Computed values

Calculations on KV3O8 (space group P2_1/m, monoclinic) with r²SCAN yield a C44 of 1.9 GPa, a C55 of 14.0 GPa, a C66 of 39.5 GPa, a C15 of 11.4 GPa, a C25 of 10.9 GPa and a C35 of 7.2 GPa.